First-principles data

orthorhombic cadmium titanate in Pmc21, substitutional Ga on the Cd site (GaCd) (site 1 of 2), site fraction 1/8 by DFT (r2SCAN) -> average nearest-neighbor distance at the 8-coordinate dopant site 2.385 Å, relative variation of the volume per atom -1.047 %